First-principles data

With SevenNet-l3i5 (machine-learned potential), we obtain for Ba3In2O5F2 (I4/mmm) a cell volume V of 417.4 Å³ and a number of atoms in the cell of 24.